First-principles data

DFT (PBEsol) run on trigonal CaMg2Bi2 (P-3m1, No. 164) finished: standard entropy at 298.15 K = 201.35 J/(mol K)